Crystal, Symmetry, Functional, Result
Ca3PBi, "P-6m2, #187", AM05, conventional cell volume (5 atoms) 179.4 Å³; volume per atom 35.88 Å³
HfCdSi2O7, "C2, #5", GGA-PBEsol, conventional cell volume (Z = 2) 268.5 Å³; volume per atom 12.20 Å³
Zn4RhNiLa2, "Amm2, #38", r²SCAN, conventional cell volume (Z = 2) 304.5 Å³
GdScRuB6, Pbam, r²SCAN, conventional cell volume 364.7 Å³; number of atoms in the cell 36